r2SCAN predicts that BaAg6Al4Ge2O12 in C2/m has a minimum principal-axis plasma energy ħω_p,min of 0.01 eV, a second-highest principal plasma energy divided by the highest of 1, a flat-surface solar absorptance of 52 %, a visible light transmittance of a film 10 nm thick of 98 %, a localized surface plasmon resonance quality factor −ε<sub>1</sub>/ε<sub>2</sub> at 633 nm of 0.00 and an optical reflectance for 633 nm light of 57 %.

r²SCAN+rVV10 predicts that Ge<sub>3</sub>Te<sub>2</sub>S<sub>6</sub> in Cccm has a minimum principal-axis plasma energy ħω_p,min of 0.01 eV, a second-highest principal plasma energy divided by the highest of 0.84, a flat-surface solar absorptance of 61 %, a visible light transmittance of a film 200 nm thick of 6 %, a localized surface plasmon resonance quality factor −ε<sub>1</sub>/ε<sub>2</sub> at 555 nm of 0.00 and an optical reflectance for 555 nm light of 17 %.

PBEsol predicts that ZnIn<sub>22</sub>SnO<sub>32</sub> in P-42m (wavelength: 555, thickness: 200) has a minimum principal-axis plasma energy ħω_p,min of 2.42 eV, a second-highest principal plasma energy divided by the highest of 1, an optical reflectance for 555 nm light of 7 %, a localized surface plasmon resonance quality factor −ε<sub>1</sub>/ε<sub>2</sub> at 555 nm of 0.00, a perceptual lightness L* of 32 and a redness (a*) of 4.

r²SCAN+rVV10 gives Cu<sub>3</sub>InS<sub>4</sub> in I-42m a minimum principal-axis plasma energy ħω_p,min of 3.52 eV, a second-highest principal plasma energy divided by the highest of 0.89, a flat-surface solar absorptance of 52 %, a visible light transmittance of a film 200 nm thick of 31 %, a localized surface plasmon resonance quality factor −ε<sub>1</sub>/ε<sub>2</sub> at 555 nm of 0.00 and an optical reflectance for 555 nm light of 6 %.

r2SCAN gives NbTeS<sub>4</sub> in P-1 (wavelength: 633, thickness: 10) a minimum principal-axis plasma energy ħω_p,min of 0.22 eV, a second-highest principal plasma energy divided by the highest of 0.77, an optical reflectance for 633 nm light of 32 %, a localized surface plasmon resonance quality factor −ε<sub>1</sub>/ε<sub>2</sub> at 633 nm of 0.00, a perceptual lightness L* of 58 and a redness (a*) of 7.

r2SCAN predicts that CaNd<sub>6</sub>Sc<sub>7</sub>Te<sub>14</sub> in R-3 (wavelength: 633, thickness: 10) has a minimum principal-axis plasma energy ħω_p,min of 2.24 eV, a second-highest principal plasma energy divided by the highest of 0.88, an optical reflectance for 633 nm light of 25 %, a localized surface plasmon resonance quality factor −ε<sub>1</sub>/ε<sub>2</sub> at 633 nm of 0.06, a perceptual lightness L* of 45 and a redness (a*) of 21.

PBEsol gives Ba<sub>6</sub>NiIn<sub>2</sub> in P-62m (wavelength: 633, thickness: 10) a minimum principal-axis plasma energy ħω_p,min of 1.73 eV, a second-highest principal plasma energy divided by the highest of 1, an optical reflectance for 633 nm light of 54 %, a localized surface plasmon resonance quality factor −ε<sub>1</sub>/ε<sub>2</sub> at 633 nm of 0.27, a perceptual lightness L* of 79 and a redness (a*) of 0.00.